First-principles data

r²SCAN+rVV10 predicts that Pd3IrSe8 (No. 166) has a minimum Ir–Se interatomic distance of 2.48 Å and a minimum Pd–Se interatomic distance of 2.50 Å. r2SCAN predicts that La3NiRh6Pt2 (No. 166) has a minimum Ni–Rh interatomic distance of 2.63 Å, a minimum Rh–Pt interatomic distance of 2.67 Å, a minimum La–Rh interatomic distance of 3.04 Å and a minimum La–Pt interatomic distance of 3.10 Å. r2SCAN gives Ba4Ru2WO12 (R3m) a minimum W–O interatomic distance of 1.81 Å, a minimum Ru–O interatomic distance of 1.84 Å and a minimum Ba–O interatomic distance of 2.73 Å. r²SCAN+rVV10 gives CsInSnBr4 (I4mm) a minimum Sn–Br interatomic distance of 2.74 Å, a minimum In–Br interatomic distance of 2.88 Å and a minimum Cs–Br interatomic distance of 3.45 Å. r²SCAN+rVV10 predicts that C14H10FN3O (P-1) has a minimum H–N interatomic distance of 1.02 Å, a minimum C–H interatomic distance of 1.08 Å, a minimum C–O interatomic distance of 1.24 Å, a minimum C–N interatomic distance of 1.31 Å, a minimum C–F interatomic distance of 1.36 Å and a first-neighbor distance r(C–C) of 1.38 Å. r2SCAN gives SrZrGe2O7 (No. 5) a minimum Ge–O interatomic distance of 1.73 Å, a minimum Zr–O interatomic distance of 2.06 Å and a minimum Sr–O interatomic distance of 2.41 Å. r²SCAN+rVV10 gives C6H4F2O (difluorophenol) (No. 19) a minimum H–O interatomic distance of 0.98 Å, a minimum C–H interatomic distance of 1.08 Å, a minimum C–F interatomic distance of 1.34 Å and a minimum C–O interatomic distance of 1.36 Å. r²SCAN+U predicts that CaCr(CO3)2 (No. 2) has a minimum C–O interatomic distance of 1.27 Å, a minimum Cr–O interatomic distance of 2.05 Å and a minimum Ca–O interatomic distance of 2.35 Å. r²SCAN+rVV10 predicts that SiSeS (No. 12) has a minimum Si–S interatomic distance of 2.14 Å and a minimum Si–Se interatomic distance of 2.28 Å. r2SCAN predicts that Cu3POSe3 (No. 8) has a minimum P–O interatomic distance of 1.53 Å, a minimum Cu–O interatomic distance of 2.19 Å, a minimum P–Se interatomic distance of 2.28 Å and a minimum Cu–Se interatomic distance of 2.32 Å. r2SCAN gives Ca2Sc2Pb2O (No. 139) a minimum Sc–O interatomic distance of 2.24 Å, a minimum Ca–O interatomic distance of 2.75 Å and a minimum Sc–Pb interatomic distance of 3.09 Å. r2SCAN gives FeRh3Al4 (No. 123) a minimum Fe–Al interatomic distance of 2.53 Å and a minimum Rh–Al interatomic distance of 2.55 Å. r2SCAN predicts that Ca5Mg4Ga (No. 123) has a minimum Ca–Ga interatomic distance of 3.22 Å and a minimum Ca–Mg interatomic distance of 3.41 Å. r2SCAN predicts that Ce2Zn3Ge6 (No. 63) has a first-neighbor distance r(Ge–Ge) of 2.47 Å, a minimum Zn–Ge interatomic distance of 2.53 Å and a minimum Ce–Ge interatomic distance of 3.14 Å. r2SCAN gives Pd3PtAs2 (Cmc21) a minimum Pd–As interatomic distance of 2.45 Å and a minimum Pt–As interatomic distance of 2.47 Å. r2SCAN predicts that Y2Pt2Zn (Immm) has a minimum Pt–Zn interatomic distance of 2.63 Å and a minimum Y–Pt interatomic distance of 2.91 Å.